Within optB86b-vdW, hexagonal Pb3Sc5 (P6_3/mcm, #193) is found to have a total magnetic moment per atom of 0.0 Bohr magnetons per atom.
Within r2SCAN with HSE06 band edges, Co substituting for Cu (Co(Cu)) in tetragonal Al2CuAgSe4 (I-42m, #121) (under the most favorable growth conditions for the defect) (remark: further charges may be stable) is found to have a defect formation energy at mid-gap of 0.37 eV.
the AuCu3-type Sn3Yb (111) surface (Sn3Yb termination above Sn3Yb) was studied in r2SCAN meta-GGA, where its surface energy γ equals 0.5 J/m^2.
an IrO2(100) [P4_2/mnm]/TiSi2(010) [Fddd] junction was studied in r2SCAN+rVV10, where its interfacial work of separation equals 4.15 J/m^2, its minimum distance across the interface d_min equals 1.68 Å and its work function of IrO2 minus that of TiSi2 equals 1.86 eV.
The (10-10) surface of Sc4SbS3 (P63/mmc) (ending in Sc2SbS2 over Sc4S2) was studied in r2SCAN meta-GGA, where its perpendicular relaxation of the outermost scandium atoms away from the slab's central plane equals -0.41 Å, its perpendicular relaxation of the outermost antimony atoms away from the slab's central plane equals 0.33 Å and its perpendicular relaxation of the outermost sulfur atoms away from the slab's central plane equals -0.01 Å.
Within DFT-LDA, Ti2Pt2AlSb (I-42d) is found to have an E_f of -0.9 eV atom⁻¹.
Within r2SCAN+rVV10, monoclinic RhTl3O3 (P2_1/m, #11) is found to have a L* of 63, a CIELAB a* of 0.00, a CIELAB b* of -1 and a CIELAB chroma of 1.
Within r2SCAN meta-GGA, a self-trapped hole polaron in wurtzite-derived Mg2PN3 (remark: no self-trapped carrier was found) is found to have an energy gain of the trapped state over the delocalized state of 0.00 eV.
Within r2SCAN meta-GGA, hexagonal AlAuSr (P-6m2, #187) is found to have a density of states at the Fermi level of 0.58 per eV per atom.
Within r2SCAN meta-GGA, monoclinic Au3BiO6 (C2/m, #12) (absolute temperature 600 K) is found to have a cubic force at classical thermal amplitudes (% of harmonic) of 21, a percentage of the inverse lifetime of heat-carrying phonons due to four-phonon collisions of 19 and a tunnelling contribution as a percentage of thermal conductivity of 22.
Within r2SCAN+rVV10, a TlI(010) [Cmcm]/Ge2As2Te5(0001) [P-3m1] junction is found to have an interfacial work of separation of 0.304 J/m^2, a minimum distance across the interface d_min of 3.70 Å and an interfacial dipole of -0.0659 eV.
Pb2ZrSnO6 (Pmm2) was studied in HSE06 hybrid DFT, where its conduction-band effective mass equals 0.34 m0.
The (121) surface of SmNiO3 (Pnma) (ending in 4 O over O) was studied in r2SCAN meta-GGA, where its surface energy γ equals 1.4 J/m^2.
Within r2SCAN+rVV10 and r2SCAN, orthorhombic AuLaTe2 (Pbcm, #57) is found to have an effective longitudinal optical phonon frequency of 17 meV.
In substituting for Cd (In(Cd)) in cubic ZnCd7Te8 (F-43m, #216) (Wyckoff position 4a (0, 0, 0)) was studied in r2SCAN+rVV10 with HSE06 band edges (remark: further charges may be stable), where its donor level (+1/0) above E_v equals 1.59 eV and its donor level (+1/0) below E_c equals 0.01 eV.
Within r2SCAN meta-GGA, hexagonal ZnZr3Hf3Sb2 (P-62m, #189) is found to have a ħω_p (intraband, unscreened) of 2.66 eV, a lowest principal unscreened plasma frequency of 1.58 eV, an energy of the lowest plasmon mode of 17.36 eV, a fraction of incident sunlight absorbed by an opaque specimen of 48 %, a light transmittance τ_v of a 10 nm layer of 23 % and a hyperbolic bandwidth of 0.00 eV.
amorphous Si50La31Zr19 oxynitride with 39% N was studied in r2SCAN+rVV10 (remark: a learned potential made the glass), where its density equals 4.633 g/cc, its tensile modulus equals 101.620 GPa, its average cation coordination equals 5.295, its mean bond distance equals 2.138 Å and its energy of formation from the elements equals -2.569 eV atom⁻¹.
triclinic AgSeO4 (P-1, #2) was studied in HSE06 hybrid DFT, where its size of the largest magnetic moment inside any silver atomic sphere equals 0.54 Bohr magnetons and its size of the largest magnetic moment inside any oxygen atomic sphere equals 0.11 Bohr magnetons.
rhombohedral GaZn2Ba (R-3m, #166) was studied in r2SCAN meta-GGA, where its ħω_p (intraband, unscreened) equals 5.00 eV, its lowest principal unscreened plasma frequency equals 3.46 eV, its energy of the lowest plasmon mode equals 10.02 eV, its −ε_1/ε_2 at 633 nm equals 0.25, its fraction of incident sunlight absorbed by an opaque specimen equals 42 % and its light transmittance τ_v of a 10 nm layer equals 30 %.
Within r2SCAN with hybrid band edges, the amorphous Ga0.9Y0.1O1.5/1L WSe2 interface (remark: a learned potential made the glass; this method failed its lab check) is found to have a conduction-band offset ΔE_c (barrier for electrons) of -0.143 eV and a valence-band offset ΔE_v (barrier for holes) of 3.255 eV.
Ti6AgSn (P-6m2) was studied in r2SCAN meta-GGA, where its elastic stiffness C11 equals 165 GPa, its elastic stiffness C12 equals 105 GPa, its elastic stiffness C13 equals 61.1 GPa, its elastic stiffness C33 equals 208 GPa and its elastic stiffness C44 equals 37.6 GPa.
La4C2S (R-3m) was studied in r2SCAN+rVV10, where its real part of the dielectric function at 633 nm equals 7.5 and its imaginary dielectric function ε_2(633 nm) equals 12.
Within r2SCAN meta-GGA, monoclinic Pd2Y6S (P2_1/c, #14) is found to have an electric field gradient (EFG) V_zz at sulfur nuclei of -0.76 ×10²¹ V/m², an asymmetry parameter of the electric field gradient at S of 0.47, a S quadrupolar coupling magnitude of 1.28 MHz and a highest pure quadrupole resonance frequency of sulfur of 0.663 MHz.
Within r2SCAN meta-GGA, orthorhombic TiIn2O5 (Cmcm, #63) (absolute temperature 300 K) is found to have a κ_lat (a axis) of 5.0 W m⁻¹ K⁻¹, a κ_L,b of 4.5 W m⁻¹ K⁻¹ and a lattice thermal conductivity along the c axis of 7.0 W m⁻¹ K⁻¹.
Within SevenNet-l3i5 (machine-learned potential), the monoclinic LaK3F6 (010) surface (C2/m, #12) (10.0 Å thick film) is found to have a surface energy γ of 0.3 J/m^2.
Within r2SCAN meta-GGA, monoclinic NiPdPt2Si4 (Pm, #6) is found to have an E_f of -0.6 eV atom⁻¹.
monoclinic C12H12S4 (P2_1/c, #14) (at 4 GPa) was studied in r2SCAN+D3(BJ), where its harmonic mean of the directional hole effective masses equals 0.621 m0.
Within r2SCAN with HSE06 band edges, Si substituting for Ga (Si(Ga)) in orthorhombic GaLaOS2 (Pbcm, #57) (under the most favorable growth conditions for the defect) (remark: further charges may be stable) is found to have an energy of formation for net charge +1 with the electron chemical potential at the VBM of 0.23 eV and an energy of formation for net charge -1 with the electron chemical potential at the VBM of 6.37 eV.
Ba3Mn2WO9 (P-3m1) was studied in DFT-LDA, where its largest on-site spin moment equals 3.519 Bohr magnetons.
tetragonal GdCa4Se5 (I4/m, #87) was studied in r2SCAN meta-GGA, where its E_f equals -2.2 eV atom⁻¹.
Within r2SCAN meta-GGA, orthorhombic Pd4Sr2GeAs3 (C222, #21) is found to have a mean density of states in a window of roughly ±0.4 eV centred on E_F of 0.493 states/eV per atom.
N-type conduction in monoclinic SnGaF4 (C2/m, #12) was studied in HSE06 + SOC, where its thermopower at 600 K for a doping level of 1e+18 cm⁻³ equals -655 μV K⁻¹, its thermopower at 600 K for a doping level of 1e+19 cm⁻³ equals -458 μV K⁻¹, its thermopower at 600 K for a doping level of 1e+20 cm⁻³ equals -271 μV K⁻¹ and its thermopower at 600 K for a doping level of 1e+21 cm⁻³ equals -115 μV K⁻¹.